Simulation summary

Q: What does r²SCAN give for a S dopant on an O site paired with a H interstitial defect in monoclinic HfO2 (P2_1/c) (remark: S_O–H_i(+7) is lower with its parts further apart; S_O–H_i(+7) may not be converged; a level of S_O–H_i may be missing)?
A: The metastable (7+/6+) defect level above the top of the valence band is 0.49 eV.

Q: What does HSE06 give for a Mg dopant on a Ti site paired with a N dopant on an O site in anatase (TiO2)?
A: The metastable (2-/3-) defect level above the top of the valence band is 2.10 eV and the metastable (2-/3-) defect level below the bottom of the conduction band is 1.54 eV.

Q: What does HSE06 give for a Sr dopant on a Hf site paired with a vacancy on the O sublattice in HfZrO4 (Pc) (atomically ordered alloy)?
A: The metastable (+/0) defect level above the top of the valence band is 0.66 eV, the metastable (+/0) defect level below the bottom of the conduction band is 4.92 eV, the metastable (2-/3-) defect level above the top of the valence band is 5.44 eV, the metastable (2-/3-) defect level below the bottom of the conduction band is 0.14 eV, the metastable (3-/4-) defect level above the top of the valence band is 5.30 eV and the metastable (3-/4-) defect level below the bottom of the conduction band is 0.28 eV.

Q: What does r²SCAN give for a Ti dopant on a Hf site paired with a vacancy on the Si sublattice in HfSiO4 (I4_1/amd) (remark: the host may rearrange around Ti_Hf–v_Si(+1); a lower state of Ti_Hf–v_Si(+1) may be missing; Ti_Hf–v_Si(0) can rearrange into a lower defect; the host may rearrange around Ti_Hf–v_Si(0); Ti_Hf–v_Si can rearrange into a lower defect)?
A: The metastable (+/0) defect level above the top of the valence band is 1.63 eV.